Simulation summary

[r2SCAN+rVV10 shifted to the HSE06 gap] lutetium oxybromide (LuOBr) [P4/nmm, tetragonal]: real part of the refractive index at 589 nm with the electric field perpendicular to c = 2.09, n (E ∥ c, λ = 589 nm) = 1.98